Computed values

Pd2SbSr (Pnma, no. 62) by DFT (r2SCAN) -> colour CIELAB (L*) 75, colour CIELAB (a*) -3, colour CIELAB (b*) 1, colour CIELAB (C*) 3
CaZn5 (Cmcm, no. 63) by DFT (r2SCAN) -> colour CIELAB (L*) 83, colour CIELAB (a*) -1, colour CIELAB (b*) -1, colour CIELAB (C*) 2
Ba3Cu4P4 (P-3m1, no. 164) by DFT (r2SCAN) -> colour CIELAB (L*) 62, colour CIELAB (a*) 6, colour CIELAB (b*) -2, colour CIELAB (C*) 7
CuS3Y4 (Cmmm, no. 65) by DFT (r2SCAN) -> colour CIELAB (L*) 72, colour CIELAB (a*) -1, colour CIELAB (b*) 16, colour CIELAB (C*) 16
Al2NiY6 (P-62m, no. 189) by DFT (r2SCAN) -> colour CIELAB (L*) 74, colour CIELAB (a*) -2, colour CIELAB (b*) -2, colour CIELAB (C*) 3
Y3Mg (Immm) by DFT (r2SCAN) -> colour CIELAB (L*) 80, colour CIELAB (a*) -1, colour CIELAB (b*) 0.00, colour CIELAB (C*) 1
Al5IrSr (P4/mmm, no. 123) by DFT (r2SCAN) -> colour CIELAB (L*) 80, colour CIELAB (a*) 2, colour CIELAB (b*) 5, colour CIELAB (C*) 5
Ag6Ga5In (C2/m, no. 12) by DFT (r2SCAN) -> colour CIELAB (L*) 92, colour CIELAB (a*) 0.00, colour CIELAB (b*) 0.00, colour CIELAB (C*) 0.00